TiZr2Si3O12 in P2, #3 / PBE+U / unit cell volume 297.9 Å³ / number of formula units Z 1
SrTlI3 in Cmcm, #63 / DFT-r2SCAN / unit cell volume (20 atoms) 875.9 Å³
Nb2CdTl4O8 in P-1, #2 / DFT-HSE06 / unit cell volume 990.0 Å³ / number of formula units Z 3
MoSi5Sn6 in P3m1, #156 / DFT-PBEsol / unit cell volume 328.4 Å³ / number of atoms in the cell 12